With HSE06 + SOC, we obtain for orthorhombic Bi₂O₂S in Pnnm, orthorhombic an intrinsic S at 900 K of -418 μV K⁻¹.
Calculations on tetragonal Ta₄N₃ in I4/mmm, tetragonal with PET-OMat-S (machine-learned potential) yield a lowest optical-branch frequency at the BZ center (negative for an imaginary mode) of 95.35 cm⁻¹.
Calculations on monoclinic Ba₃RuO₆ in P2₁/c, monoclinic with r2SCAN yield a magnetization M of 0.00 μB per atom.
Calculations on anatase HfO₂ with r2SCAN yield an O quadrupolar coupling constant CQ (absolute value) of 0.357 MHz and a highest NQR transition frequency for O of 0.101 MHz.